Calculated properties

Formula; Symmetry; Method; Remark; Result; experimental value
Cs2UI4F2; C2/m; r²SCAN+U; -; "E_hull 46 meV per atom; crystal density 4.51 g/cm^3"; -
K3Cu3P2; R-3m; r2SCAN; -; "E_hull 0.0 meV per atom; cohesive energy per atom 3.04 eV per atom; crystal density 3.32 g/cm^3"; -
Hg3ReF6; C2/m; r²SCAN+rVV10; -; "E_hull 0.0 meV per atom; cohesive energy per atom 3.28 eV per atom; crystal density 9.18 g/cm^3"; -
Sr3TiO5; I4/mcm; r2SCAN; -; "E_hull 64 meV per atom; cohesive energy per atom 5.90 eV per atom; crystal density 4.77 g/cm^3"; -
TlCu(SeO4)(OH); P21/m; r2SCAN; -; "E_hull 0.0 meV per atom; cohesive energy per atom 3.64 eV per atom; crystal density 5.75 g/cm^3; ΔH_f (incl. SOC) -0.839 eV per atom"; -
BaPb2O2S; P21/m; r²SCAN+rVV10; -; "E_hull 0.0 meV per atom; cohesive energy per atom 4.54 eV per atom; crystal density 7.14 g/cm^3; ΔH_f (incl. SOC) -1.610 eV per atom"; -
Zn2SnSiN4; I-4; r2SCAN; -; "E_hull 26 meV per atom; cohesive energy per atom 4.25 eV per atom; crystal density 5.89 g/cm^3; ΔH_f (incl. SOC) -0.500 eV per atom"; -
C11H9N5O8; Cc; r²SCAN+rVV10; -; "E_hull 467 meV per atom; cohesive energy per atom 4.86 eV per atom; crystal density 1.83 g/cm^3"; -
K4Ac3PuTe8; R-3m; r²SCAN+rVV10; -; "E_hull 6 meV per atom; cohesive energy per atom 4.11 eV per atom; crystal density 5.49 g/cm^3; ΔH_f (incl. SOC) -1.666 eV per atom"; -
Tutton salt K2Cu(SO4)2·6H2O; -; r²SCAN+U; -; "E_hull 0.0 meV per atom; crystal density 2.27 g/cm^3"; density = 2.22 g/cm³ (298 K)
C14H12CuN8S2; C2/c; r²SCAN+rVV10; -; "E_hull 243 meV per atom; cohesive energy per atom 4.94 eV per atom; crystal density 1.77 g/cm^3"; -
K2PaV2O7; C2/m; r²SCAN+U; -; "E_hull 118 meV per atom; crystal density 4.24 g/cm^3; ΔH_f (incl. SOC) -2.765 eV per atom"; -
RaVSi2O7; I4/mmm; r²SCAN+U; -; "E_hull 0.0 meV per atom; crystal density 5.05 g/cm^3; ΔH_f (incl. SOC) -3.058 eV per atom"; -
NaTlCd2O4; I4/mmm; r2SCAN; -; "E_hull 17 meV per atom; cohesive energy per atom 3.30 eV per atom; crystal density 8.21 g/cm^3; ΔH_f (incl. SOC) -1.203 eV per atom"; -
Pb6WO6(BO3)2; Cmcm; r²SCAN+rVV10; -; "E_hull 2 meV per atom; cohesive energy per atom 5.38 eV per atom; crystal density 8.05 g/cm^3; ΔH_f (incl. SOC) -1.784 eV per atom"; density = 7.948 g/cm³ (calculated from crystal cell)
spinel ZnCr2S4; -; r2SCAN; -; "E_hull 0.0 meV per atom; cohesive energy per atom 3.97 eV per atom; crystal density 3.95 g/cm^3"; density = 4.04 g/cm³ (kalininite)
Rb3NdDy2S6; C2/m; r²SCAN+rVV10; 4f levels left out; "E_hull 3 meV per atom; crystal density 4.61 g/cm^3"; -
Pb3Te2At2; C2/m; r²SCAN+rVV10; -; "E_hull 28 meV per atom; crystal density 7.79 g/cm^3; ΔH_f (incl. SOC) -0.380 eV per atom"; -
Ga2Te3; P21/c; r²SCAN+rVV10; -; "E_hull 17 meV per atom; cohesive energy per atom 3.08 eV per atom; crystal density 5.30 g/cm^3; ΔH_f (incl. SOC) -0.358 eV per atom"; "Ga2Te3 (F-43m): cohesive energy = 3.04 eV per atom (heats of formation), formation enthalpy = -193 kJ/mol, or -0.40006 eV/atom (298 K, calorimetry); Ga2Te3 (α, F-43m): density = 5.57 g/cm³ (300 K)"
Rb2MgHgF6; Fm-3m; r2SCAN; -; "E_hull 0.0 meV per atom; cohesive energy per atom 3.76 eV per atom; crystal density 5.40 g/cm^3; ΔH_f (incl. SOC) -2.858 eV per atom"; -
SrYBS4; P21/m; r2SCAN; -; "E_hull 35 meV per atom; cohesive energy per atom 5.16 eV per atom; crystal density 3.57 g/cm^3"; -
Cs10Te4S; I4/m; r²SCAN+rVV10; -; "E_hull 27 meV per atom; cohesive energy per atom 2.63 eV per atom; crystal density 3.78 g/cm^3; ΔH_f (incl. SOC) -1.233 eV per atom"; -
SrCu(SO4)2; P-1; r2SCAN; -; "E_hull 39 meV per atom; cohesive energy per atom 4.64 eV per atom; crystal density 4.03 g/cm^3"; -
K4VF6; R-3c; r²SCAN+U; -; "E_hull 6 meV per atom; crystal density 2.90 g/cm^3"; -
Y3O4Cl; Cmcm; r2SCAN; -; "E_hull 13 meV per atom; cohesive energy per atom 6.83 eV per atom; crystal density 4.48 g/cm^3"; -
SrGa2Te2Se2; Cccm; r²SCAN+rVV10; -; "E_hull 21 meV per atom; cohesive energy per atom 3.67 eV per atom; crystal density 5.07 g/cm^3; ΔH_f (incl. SOC) -1.030 eV per atom"; -
Rb5ScO4; Pmmn; r2SCAN; -; "E_hull 28 meV per atom; cohesive energy per atom 3.76 eV per atom; crystal density 3.77 g/cm^3"; -
GaGeSe; R-3m; r²SCAN+rVV10; -; "E_hull 8 meV per atom; cohesive energy per atom 3.71 eV per atom; crystal density 5.09 g/cm^3"; -
Tl2CaCdF6; P4/mmm; r2SCAN; -; "E_hull 25 meV per atom; cohesive energy per atom 4.01 eV per atom; crystal density 6.47 g/cm^3; ΔH_f (incl. SOC) -2.713 eV per atom"; -
Ba2Mo3O10; C2/m; r²SCAN+U; -; "E_hull 90 meV per atom; crystal density 5.88 g/cm^3"; -
Ac4PdO7; C2/m; r2SCAN; -; "E_hull 0.0 meV per atom; cohesive energy per atom 6.31 eV per atom; crystal density 9.16 g/cm^3; ΔH_f (incl. SOC) -3.136 eV per atom"; -
Cs4MnAs2Cl12; R-3m; r²SCAN+U+rVV10; -; "E_hull 2 meV per atom; crystal density 3.52 g/cm^3"; -